{"formula": "CsPdF4", "sg": "No. 127", "case": "j: 0.35, double counting: following, kelvin: 600", "xc": "PBEsol+DMFT at 600 K with J = 0.35 eV, paramagnetic", "Eg (DMFT, paramagnetic) [eV]": 0.0, "DMFT mass enhancement": 5.4, "linear specific-heat coefficient γ (DMFT, per f.u.) [mJ/(mol K²)]": 17.1, "largest long-lived local moment along one axis in paramagnetic DMFT [μB]": 0.7, "highest DMFT-calculated instantaneous local moment along the quantization axis [μB]": 1.12}
{"formula": "K8SeS3", "sg": "No. 221", "xc": "HSEsol", "remark": "doubtful: it includes the strain energy of another functional's geometry", "ΔH_mix relative to K2S (Fm-3m) and K2Se (Fm-3m) [meV/atom]": 2.390}